First-principles data

## delafossite CuRhO$_{2}$
r2SCAN results
unit cell volume (hexagonal axes, 12 atoms): 140.4 Å³